Calculated properties

* trigonal ZrCo₃Ga₂ in P-3m1: DFT-r2SCAN volume of the unit cell (12 atoms) 158.8 Å³
* monoclinic K₂MoO₂S₂ in C2/c: DFT-PBEsol volume of the unit cell 640.9 Å³, number of atoms in the cell 28, volume per atom 22.89 Å³
* hexagonal TaP in P6₃/mmc: DFT-PBE volume of the unit cell (Z = 2) 63.34 Å³
* monoclinic Zn₇Sb₁₆TeF₆₄ in C2/m: rev-vdW-DF2 volume of the unit cell (176 atoms) 2670 Å³
* K3TlTh2S6 in C2/m: r2SCAN+rVV10 volume of the unit cell (24 atoms) 690.5 Å³
* Zr4CN2O in P2/m: MACE-MPA-0 (machine-learned potential) volume of the unit cell (8 atoms) 99.92 Å³, volume per atom 12.49 Å³
* orthorhombic BaUS₃ in Pnma: r2SCAN+rVV10 volume of the unit cell 561.6 Å³, number of formula units Z 4, volume per atom 28.08 Å³
* Ca7Ti8TcO24 in Pmm2: DFT-r2SCAN volume of the unit cell 445.6 Å³, number of formula units Z 1
* L21 MnCo₂Sn: DFT-HSE06 (remark: doubtful) volume of the unit cell (16 atoms) 239.3 Å³
* tetragonal BeMgZn₂Te₄ in P-42m: PBEsol+U+D3(BJ)-ATM volume of the unit cell (8 atoms) 214.7 Å³, volume per atom 26.83 Å³
* monoclinic Ba₂SiSe₄ in P2₁/m: DFT-PBE volume of the unit cell 439.5 Å³, number of atoms in the cell 14
* orthorhombic Mo₂Pd₁₀CuAg₃ in Amm2: DFT-PBEsol (remark: doubtful: it relaxed to a cell whose proportions differ from the given one's by over 8%) volume of the unit cell 472.8 Å³, number of formula units Z 2
* orthorhombic Ta₃Co₃Rh₂ in Amm2: DFT-PBEsol volume of the unit cell 218.6 Å³, number of formula units Z 2, volume per atom 13.67 Å³
* orthorhombic BaSrMg₂Ag₂ in Cmcm: PET-MAD-S 1.6 (machine-learned potential) volume of the unit cell (24 atoms) 713.7 Å³
* hexagonal CrP₂ in P-6m2: SCAN volume of the unit cell (3 atoms) 42.83 Å³
* triclinic Sc₈Te₇Se₅ in P1: DFT-r2SCAN volume of the unit cell 557.5 Å³, number of formula units Z 1
* trigonal CsK₅As₂ in P3m1: DFT-r2SCAN volume of the unit cell 313.5 Å³, number of formula units Z 1
* La2BeGeSiB in P63mc: DFT-PBEsol volume of the unit cell (12 atoms) 221.9 Å³, volume per atom 18.49 Å³
* orthorhombic ZnScAlO₄ in Imma: r2SCAN+rVV10 volume of the unit cell (28 atoms) 295.6 Å³
* Bi2O2(SO4) in Pnma: r2SCAN+rVV10 volume of the unit cell 459.0 Å³, number of atoms in the cell 36, volume per atom 12.75 Å³
* tetragonal BaPt₂Zn₂ in I4/mmm: DFT-PBEsol volume of the unit cell 203.3 Å³, number of formula units Z 2, volume per atom 20.33 Å³
* triclinic C₄H₄AlI₃N₂ in P-1: rVV10 volume of the unit cell (Z = 2) 533.8 Å³
* LiB2F7 in C2: DFT-PBE volume of the unit cell (Z = 2) 237.8 Å³, volume per atom 11.89 Å³
* triclinic Sr₁₁Ru₁₀O₃₃ in P-1: DFT-r2SCAN volume of the unit cell (Z = 1) 671.2 Å³, volume per atom 12.43 Å³